| compound | symmetry | case | functional | theoretical bandgap [eV] | observed |
|---|---|---|---|---|---|
| Eu3Zn2Sb3O14 | No. 166 | - | DFT (r2SCAN) | 0.47 | - |
| Cu2Te2O5Cl2 | No. 81 | - | DFT (r2SCAN) | 1.52 | - |
| ScAlO3 perovskite | Pnma | - | HSE06+D3 | 6.66 | - |
| Ta5NbC6 | No. 189 | - | DFT-LDA | 0.00 | - |
| ZnGaAsS | No. 160 | - | M08-SO | 3.39 | - |
| Mg3ZnSeSTe2 | No. 25 | (1+1) SL | DFT-LDA | 1.31 | - |
| (NH4)2AlB5O10·4H2O | No. 20 | - | DFT (r2SCAN) | 5.77 | - |
| MnNiRuSi | No. 216 | - | DFT (r2SCAN) | 0.00 | - |
| CuGaSi2P4 | No. 121 | - | DFT (r2SCAN) | 0.67 | - |
| In2Si1.8Ge0.2O7 | No. 12 | random solid solution | hybrid DFT (HSE06) | 4.62 | - |
| Fe2Pd6Cu(0 1 0) surface | No. 69 | 10.9 Å thick film | hybrid DFT (HSE06) | 0.00 | - |
| Sb2Se3 | Pnma | - | HSE06+D3 | 1.36 | band gap 1.2 eV (orthorhombic, 0 K, approximate) |
| In4P3Sb | Pmm2 | - | DFT (r2SCAN) | 0.29 | - |
| FeNiIr2 | I-4m2 | - | DFT (r2SCAN) | 0.00 | - |
| B4TeO8 | No. 15 | - | hybrid DFT (HSE06) | 5.55 | - |
| AgAl3As2Te2 | No. 115 | - | hybrid DFT (HSE06) | 1.53 | - |
| AuInS2 | No. 84 | biaxially strained by +1% in the (001) plane | r2SCANh | 3.68 | - |
| C15H15N3O2 | No. 2 | at 1 gigapascals | HISS | 2.13 | - |
| Ca4Ce3PuN8 | No. 166 | - | hybrid DFT (HSE06) | 1.79 | - |
| Sc3CoRuNi | No. 139 | - | hybrid DFT (HSE06) | 0.00 | - |
| Sc3Pb2 | No. 166 | - | hybrid DFT (HSE06) | 0.00 | - |
| CsLiSnSe2 | No. 12 | - | hybrid DFT (HSE06) | 1.88 | - |
| Cs3RbNa2BiAs | No. 156 | - | sX-LDA | 0.20 | - |
| Sr2Bi3RuO12 | P-1 | - | hybrid DFT (HSE06) | 1.29 | - |
| Zr2VCu3 | No. 166 | - | hybrid DFT (HSE06) | 0.00 | - |
| NaCdPS4 | I-4 | (100) surface, 9.6 Å film | HSEsol | 3.58 | - |
| PdPtBr6 | No. 148 | - | PBEsol+SOC | 0.00 | - |
| BaRh2(SeO3)4 | No. 13 | - | hybrid DFT (HSE06) | 3.40 | - |
| Pd3Cu3Au2 | No. 47 | - | DFT (r2SCAN) | 0.00 | - |
| cubic ZrO2 | Fm-3m | - | hybrid DFT (HSE06) | 4.99 | band gap 6.1 eV (cubic, direct) |
| C4H7NO5 | No. 19 | - | hybrid DFT (HSE06) | 6.20 | - |
| Al2GeSiTe6 | No. 146 | - | r2SCAN+rVV10 | 0.00 | - |